{"formula": "Zr4C2Bi", "sg": "R-3m, no. 166", "xc": "DFT-r2SCAN", "net magnetic moment μ [Bohr magnetons per atom]": 0.07}
{"formula": "AlRe3 (321)", "sg": "Pm-3n, no. 223", "xc": "DFT-PBEsol", "γ_surf [J/m²]": 2.62}
{"formula": "B2 IrSc", "sg": "Pm-3m, no. 221", "case": "free carriers (electrons)", "xc": "HSE06 + SOC", "S at carrier concentration 1e+18 cm⁻³ and T = 300 K [μV K⁻¹]": 15, "S at carrier concentration 1e+19 cm⁻³ and T = 300 K [μV K⁻¹]": 15, "S at carrier concentration 1e+20 cm⁻³ and T = 300 K [μV K⁻¹]": 16, "S at carrier concentration 1e+21 cm⁻³ and T = 300 K [μV K⁻¹]": -19}
{"formula": "BiCsSe2", "sg": "R-3m, no. 166", "xc": "r²SCAN shifted to the HSE06 gap + SOC", "n_o(589 nm)": 3.90, "index of refraction along c at a wavelength of 589 nm": 3.34}
{"formula": "hexagonal GaN(11-20) with a La3TaO7(100) overlayer", "xc": "r²SCAN+rVV10 with HSE06 band edges", "VBO (La3TaO7 − GaN) [eV]": -0.416, "CBO (La3TaO7 − GaN) [eV]": 1.31}
{"formula": "Co12Ca2Si7", "sg": "P-6, no. 174", "xc": "DFT-r2SCAN", "formation enthalpy [eV per atom]": -0.35}
{"formula": "MgRh2Si", "sg": "Fm-3m", "xc": "DFT-r2SCAN", "L* value": 73, "CIELAB red-green coordinate a*": 2, "CIE b*": -3, "chroma C*": 4}
{"formula": "CuFeYGe2", "sg": "I-4m2, no. 119", "xc": "DFT-r2SCAN", "slope of ln(magnetic moment) vs. ln(volume)": 0.91}
{"formula": "PdAgSe2", "sg": "R3m, no. 160", "xc": "DFT-r2SCAN", "N(E_F) [per eV per atom]": 0.64}
{"formula": "In4Al2PSb5", "sg": "P3m1", "case": "+3% biaxial strain in the (0001) plane, other dimensions held", "xc": "PET-OMat-S (machine-learned potential)", "minimum optical phonon frequency ω_min at the Γ point (imaginary modes negative) [cm⁻¹]": 24.37}
{"formula": "iridium substitution for nickel at the NiSi(001)/Si(001) interface", "case": "impurity sheet density 1.12×10¹⁴ cm⁻²", "xc": "DFT-HSE06", "remark": "an idealized interface; the same calculation in r2SCAN failed its lab check", "electron injection barrier at the contact [eV]": 0.91, "Φ_Bp [eV]": 0.24}
{"formula": "FeLi4As2", "sg": "Immm, no. 71", "xc": "DFT-PBEsol", "DOS near E_F (about ±0.2 eV) [states/eV per atom]": 0.540, "DOS spin polarization near E_F [%]": -41.60, "MAE (positive for easy axis) [meV/atom]": 0.138, "MAE density (easy axis if positive) [MJ/m³]": 0.990, "orbital magnetic moment of the most magnetic element [Bohr magnetons]": 0.122, "Hill-averaged shear modulus G_H [GPa]": 5.42}
{"formula": "Al2NiCo", "sg": "P4/mmm, no. 123", "xc": "DFT-r2SCAN", "μ_0M [T]": 0.18, "degree of spin polarisation at the Fermi energy [%]": 23}
{"formula": "ZrSc3O (20-1)", "sg": "Cm, no. 8", "xc": "DFT-r2SCAN", "γ_surf [J/m²]": 1.46}
{"formula": "Y3GeN2 (20-21)", "sg": "P63/mmc, no. 194", "xc": "r²SCAN+rVV10", "γ_surf [J/m²]": 1.46}
{"formula": "Heusler SnVFe2", "xc": "DFT-r2SCAN", "number of 3d electrons per iron atom in filled states": 6.9, "centre of gravity of the occupied Fe 3d states with respect to the Fermi energy [eV]": -2.46, "number of 3d electrons per vanadium atom in filled states": 4.0, "centre of gravity of the occupied V 3d states with respect to the Fermi energy [eV]": -2.12, "number of 5s electrons per tin atom in filled states": 1.3, "centre of gravity of the occupied Sn 5s states with respect to the Fermi energy [eV]": -9.22}
{"formula": "Sc2O2(SeO3)", "sg": "P21/c", "xc": "DFT-r2SCAN", "clamped-ion dielectric permittivity ε(∞)": 3.75, "ionic dielectric constant": 7.69, "index of refraction": 1.94, "birefringence magnitude": 0.083, "normal-incidence reflectivity from ε_∞": 0.102, "electronic polarizability α_e [Å³ per formula unit]": 12.3}
{"formula": "ZrAgBe", "sg": "Cmcm", "xc": "DFT-r2SCAN", "compression modulus [GPa]": 119}
{"formula": "Ag2TeO5", "sg": "Cc, no. 9", "xc": "DFT-r2SCAN", "V/N [A^3/atom]": 13.6}
{"formula": "Te2O2I7Br", "sg": "P1, no. 1", "xc": "rVV10", "minimum optical phonon frequency ω_min at the Γ point (imaginary modes negative) [cm⁻¹]": 15.41}
{"formula": "PdSiTe2", "sg": "I-42d, no. 122", "xc": "HSE06+D3", "net magnetic moment μ [Bohr magnetons per atom]": 0.00}
{"formula": "Rb3BP2", "sg": "C2/c, no. 15", "xc": "r²SCAN+rVV10", "calculated a_V (lowest direct gap) [eV]": -0.34, "bulk modulus of elasticity [GPa]": 19.9}
{"formula": "Y2CuFeO6", "sg": "P21/c", "xc": "r²SCAN+U and HSE06", "clamped-ion dielectric permittivity ε(∞)": 7.55, "ionic dielectric constant": 14.6, "index of refraction": 2.75, "birefringence magnitude": 0.176, "normal-incidence reflectivity from ε_∞": 0.218, "electronic polarizability α_e [Å³ per formula unit]": 18.0}
{"formula": "Ba3Sr5MnTi7O24", "sg": "Cm", "xc": "r²SCAN+U", "electron effective mass along a direction 4° from [100] [m_e]": 2.2, "m_e*[010] [m_e]": 2.6, "electron effective mass m_e* at 4° from the (001) normal [m_e]": 7.3}